Calculated properties

Compound & Symmetry & Method & Result \\
\hline
ordered Ge$_{0.75}$Si$_{0.25}$ & P$\bar{4}$m2 & Tersoff (force field) & unit cell volume 87.74 Å³; number of atoms in the cell 4; volume per atom 21.94 Å³ \\
Ca$_{2}$AgAuAs$_{2}$ & Pmma & PBEsol & cell volume (12 atoms) 261.1 Å³; volume per atom 21.76 Å³ \\